First-principles data

1. SrCaSi2P4 (I-4, No. 82): r2SCAN+rVV10 unit cell volume 352.5 Å³, number of formula units Z 2
2. Al2Hf5N3 (R-3m, No. 166): r2SCAN unit cell volume (hexagonal axes) 443.1 Å³, number of formula units Z 3